DFT results

Task: estimate the r2SCAN+rVV10 result for In substituting for Mg in Mg<sub>3</sub>Rh<sub>3</sub>Ge (R-3m) (1-in-12 replacement).
Answer: substitutional energy 0.17 eV

Task: estimate the DFT-HSE06 result for Re substituting for Si (site 2 of 2) in Pd2Si (P31m) (1 in 9).
Answer: substitutional energy 4.28 eV

Task: estimate the MACE-MPA-0 (machine-learned potential) result for Pt substituting for Co in CoNi3Al4 (C2/m) (1 in 4).
Answer: substitutional energy -0.60 eV

Task: estimate the SCAN+rVV10 result for Mg substituting for Na in NaLa<sub>2</sub>RuO<sub>6</sub> (P2<sub>1</sub>/c) (1-in-4 replacement) (remark: not the ground state; doubtful: it includes the strain energy of another functional's geometry).
Answer: substitutional energy -2.12 eV

Q: What does DFT-HSE06 give for Al substituting for In (site 2 of 3) in Ba<sub>2</sub>AgZn<sub>3</sub>In<sub>4</sub> (C222) (1-in-12 replacement)?
A: The substitutional energy is 0.40 eV.

Q: What does DFT-PBEsol give for Pt substituting for Ag in Ba<sub>5</sub>Ag (P4/mmm) (1-in-4 replacement)?
A: The substitutional energy is -0.92 eV.

Task: estimate the r2SCAN+SOC result for As substituting for Si in CaAl<sub>2</sub>Si<sub>2</sub> (P6<sub>3</sub>/mmc) (1-in-12 replacement).
Answer: substitutional energy -1.05 eV

Q: What does SevenNet-0 (machine-learned potential) give for Al substituting for Ni in L12 Ni3Fe (Pm-3m) (1 in 24)?
A: The substitutional energy is -1.11 eV.

Q: What does optB86b-vdW give for Al substituting for Si (next to 5 Ni and 4 Pt) in PtNi<sub>3</sub>Si<sub>2</sub> (P4mm) (1-in-8 replacement) (remark: doubtful: it includes the strain energy of another functional's geometry)?
A: The substitutional energy is -0.16 eV.

Q: What does DFT-PBEsol give for Ge substituting for As in Fr3Cu3As2 (R-3m) (1 in 8)?
A: The substitutional energy is 1.42 eV.

Q: What does DFT-HSE06 give for In substituting for Ga in GaAl<sub>2</sub>Sb<sub>3</sub> (P2) (1-in-4 replacement) (remark: doubtful: it includes the strain energy of another functional's geometry)?
A: The substitutional energy is 0.10 eV.

Q: What does r2SCAN+D3(BJ)-ATM+SOC give for Cd substituting for Ga (site 4 of 4) in ordered GaAs<sub>0.5</sub>Sb<sub>0.5</sub> (P1) (1-in-16 replacement) (remark: doubtful: it includes the strain energy of another functional's geometry)?
A: The substitutional energy is 0.93 eV.